1. Ti4CrN4 (I4/m): PBEsol+DMFT largest lasting moment of a d shell in the paramagnet 0.914 μB, largest instantaneous moment of a d shell 2.157 μB, mass enhancement of the quasiparticles 1.628
2. chromium nitride (CrN) (I4/mmm, No. 139), +2% biaxial strain in the (110) plane: PBEsol+DMFT largest lasting moment of a d shell in the paramagnet 2.800 μB, largest instantaneous moment of a d shell 3.018 μB
3. HfMnCu2S4 (I-42m, No. 121), +1% biaxial strain in the (010) plane: PBEsol+DMFT largest lasting moment of a d shell in the paramagnet 4.766 μB, largest instantaneous moment of a d shell 4.792 μB
4. B20 nickel monosilicide, -2.4% uniaxial strain along [111]: PBEsol+DMFT largest lasting moment of a d shell in the paramagnet 0.029 μB, largest instantaneous moment of a d shell 0.962 μB, mass enhancement of the quasiparticles 1.113
5. hexagonal dichromium nitride: PBEsol+DMFT largest lasting moment of a d shell in the paramagnet 0.462 μB, largest instantaneous moment of a d shell 2.072 μB, mass enhancement of the quasiparticles 1.554
6. CoSeBr (Pmmn, No. 59): PBEsol+DMFT largest lasting moment of a d shell in the paramagnet 0.171 μB, largest instantaneous moment of a d shell 1.360 μB, mass enhancement of the quasiparticles 1.505
7. MnCd2ICl5 (Cm, No. 8): PBEsol+DMFT largest lasting moment of a d shell in the paramagnet 4.872 μB, largest instantaneous moment of a d shell 4.885 μB
8. V2Sc2O7 (C2/m, No. 12): PBEsol+DMFT largest lasting moment of a d shell in the paramagnet 0.814 μB, largest instantaneous moment of a d shell 1.607 μB
9. RhAgF4 (Cmmm, No. 65), Pd replacing Rh, 25% Pd: PBEsol+DMFT largest lasting moment of a d shell in the paramagnet 1.766 μB, largest instantaneous moment of a d shell 1.830 μB
10. NiCdF4, (010)-oriented slab, about 10 Å thick ({110} on the underlying tetragonal axes), with Br for the outermost F: PBEsol+DMFT largest lasting moment of a d shell in the paramagnet 1.938 μB, largest instantaneous moment of a d shell 1.954 μB
11. Mn5Si (Cmmm, No. 65), at 6 GPa: PBEsol+DMFT largest lasting moment of a d shell in the paramagnet 2.249 μB, largest instantaneous moment of a d shell 2.744 μB
12. RuMnGdGe2 (I-4m2, No. 119): PBEsol+DMFT (remark: not the ground state) largest lasting moment of a d shell in the paramagnet 2.757 μB, largest instantaneous moment of a d shell 3.097 μB
13. copper metasilicate (CuSiO3) (Pmma, No. 51): PBEsol+DMFT (remark: not the ground state) largest lasting moment of a d shell in the paramagnet 0.856 μB, largest instantaneous moment of a d shell 0.937 μB
14. hcp rhodium (P63/mmc, No. 194), at 8 GPa: PBEsol+DMFT largest lasting moment of a d shell in the paramagnet 0.163 μB, largest instantaneous moment of a d shell 1.326 μB, mass enhancement of the quasiparticles 1.238
15. (110) ZnCo2Ge surface (P4/mmm, No. 123), 4.0 Å film: PBEsol+DMFT largest lasting moment of a d shell in the paramagnet 0.746 μB, largest instantaneous moment of a d shell 1.514 μB, mass enhancement of the quasiparticles 2.494
16. Rb2CdNiF6 (Fm-3m), In substituting for Ni, 1 in 4: PBEsol+DMFT (remark: not the ground state) largest lasting moment of a d shell in the paramagnet 1.945 μB, largest instantaneous moment of a d shell 1.960 μB
17. NbTiO4 (Cm, No. 8), N replacing O (site 7 of 9), 8.33% N: PBEsol+DMFT largest lasting moment of a d shell in the paramagnet 0.374 μB, largest instantaneous moment of a d shell 1.449 μB
18. ordered Ta2.5Nb1.5N3 (C2/m, No. 12): PBEsol+DMFT largest lasting moment of a d shell in the paramagnet 0.082 μB, largest instantaneous moment of a d shell 1.632 μB, mass enhancement of the quasiparticles 1.032
19. Co3DyB2 (P6/mmm, No. 191): PBEsol+DMFT largest lasting moment of a d shell in the paramagnet 0.126 μB, largest instantaneous moment of a d shell 1.415 μB, mass enhancement of the quasiparticles 1.298
20. L12 Fe3Ge, Mn replacing Ge, 1 in 8: PBEsol+DMFT largest lasting moment of a d shell in the paramagnet 2.516 μB, largest instantaneous moment of a d shell 3.087 μB
21. LiTaCoGa (F-43m): PBEsol+DMFT largest lasting moment of a d shell in the paramagnet 0.028 μB, largest instantaneous moment of a d shell 1.412 μB
22. ZnNi5 (P6/mmm): PBEsol+DMFT largest lasting moment of a d shell in the paramagnet 0.415 μB, largest instantaneous moment of a d shell 1.023 μB, mass enhancement of the quasiparticles 2.453
23. BiMn2Sb3 (Fmm2, No. 42): PBEsol+DMFT largest lasting moment of a d shell in the paramagnet 3.319 μB, largest instantaneous moment of a d shell 3.517 μB
24. D019 Fe3Ga (P63/mmc), -3% biaxial strain in the (0001) plane, other dimensions held: PBEsol+DMFT largest lasting moment of a d shell in the paramagnet 1.263 μB, largest instantaneous moment of a d shell 2.080 μB, mass enhancement of the quasiparticles 3.245